We ran r²SCAN on Pd$_{2}$CuAl (I4/mmm, tetragonal) and found that its Pd 4d contribution to N(E$_{F}$) in states per eV per Pd atom is 0.13, its Cu 3d contribution to N(E$_{F}$) in states per eV per Cu atom is 0.099 and its Al 3p contribution to N(E$_{F}$) in states per eV per Al atom is 0.32.
We ran r2SCAN+rVV10 on TaV$_{3}$Se$_{8}$ (R$\bar{3}$m, rhombohedral) and found that its formation energy from the elements is -0.88 eV atom⁻¹.
When LiHgO (C2/m) is calculated with r2SCAN + spin-orbit coupling, the r²SCAN bandgap including SOC is 1.81 eV.
When Ba$_{3}$SrZn$_{2}$W$_{2}$O$_{12}$ (R3m, rhombohedral) is calculated with r²SCAN, the cell volume per atom is 13.2 Å^3/atom.
When RbClF$_{6}$ (R$\bar{3}$, rhombohedral) is calculated with r²SCAN, the calculated E$_{g}$ (direct) is 3.71 eV.
We ran r2SCAN+rVV10 on SrBi2S4 (Cmcm) and found that its hole effective mass along c is 0.36 mₑ, its hole effective mass along the a axis is 0.92 mₑ and its effective hole mass parallel to b is 1.9 mₑ.
We ran GGA-PBEsol on FePtCu$_{2}$ (I$\bar{4}$m2, tetragonal) and found that its formation energy from the elements is -0.06 eV atom⁻¹.
We ran r²SCAN on BaLu$_{2}$Si$_{3}$O$_{10}$ (P2$_{1}$/m, monoclinic) and found that its bulk modulus divided by modulus of rigidity is 2.18, its v$_{l}$ is 5.52 km/s, its shear wave velocity is 2.95 km/s, its average elastic wave velocity v$_{m}$ is 3.29 km/s, its Debye temp. is 414 K and its minimum lattice thermal conductivity is 1.1 W/(m·K).
When Cs$_{2}$RbYBr$_{6}$ (P2$_{1}$/c, monoclinic) is calculated with r2SCAN + spin-orbit coupling, the spin-splitting energy ΔE (VB) is 0.00 meV, the valence-band spin-splitting strength α$_{v}$ is 0.00 eV Å, the conduction band spin-splitting energy is 0.00 meV and the conduction band spin splitting parameter α$_{c}$ is 0.00 eV Å.
We ran r²SCAN on CaYNi$_{4}$ (F$\bar{4}$3m, cubic) and found that its bulk elastic modulus is 115 GPa.
We ran HSE on a Cd$_\text{Pb}^{×}$ center in PbCdSnS$_{3}$ (P3m1, trigonal) (24-atom cell, from the pure elements) and found that its formation energy E$_{f}$ is -0.05 eV.
We ran r²SCAN on BeTa$_{2}$SiO$_{8}$ (I$\bar{4}$m2, tetragonal) (temperature: 300) and found that its maximum directional lattice thermal conductivity at room temperature from the Boltzmann transport equation with r2SCAN is 15.03 W/(m·K), its isotopically pure average lattice thermal conductivity at room temperature (r2SCAN, BTE) is 14.20 W/(m·K), its four-phonon scattering fraction for heat-carrying modes at room temperature from the Boltzmann transport equation with r2SCAN is 4.0 %, its Λ at κ$_{cum}$/κ$_{L}$ = 0.5 (r2SCAN phonon BTE, 300 K) is 56.9 nm, its lattice thermal conductivity along the a axis at room temperature from the Boltzmann transport equation with r2SCAN is 15.03 W/(m·K) and its b-axis κ$_{l}$ at room temperature obtained by solving the BTE with the r²SCAN functional is 15.03 W/(m·K).
When a Ba$_{4}$Sb$_{2}$O(001) (I4/mmm)/AlAs(110) (F$\bar{4}$3m) junction is calculated with r2SCAN+rVV10, the work per unit area to separate the interface into two free surfaces is 0.475 J/m^2, the shortest interatomic distance across the interface is 2.83 Å and the interfacial dipole shift is -1.11 eV.
When Nb$_{7}$Mo$_{5}$ (Cmmm, orthorhombic) is calculated with r²SCAN, the second-highest principal plasma energy divided by the highest is 0.96, the solar absorptivity of a planar surface is 32 %, the T$_{vis}$ (daylight, 10 nm thick film) is 15 %, the −Re(ε)/Im(ε) at a wavelength of 633 nm is 0.12, the R at 633 nm is 60 % and the reflectance difference between polarizations at 633 nm is 1 points.
We ran HSE on the (001) face of nickel(II) metaphosphate (C2/c, monoclinic) (half a layer of O termination above half a layer of Ni, P, O, half a layer of O and O, from the bulk band edges) and found that its valence band maximum below the vacuum level is 9.79 eV.
We ran r2SCAN+U on the (010) face of BaCrF$_{5}$ (P2$_{1}$2$_{1}$2$_{1}$, orthorhombic) (F termination above 2 F) and found that its calculated E$_{gap}$ at the surface is 2.53 eV.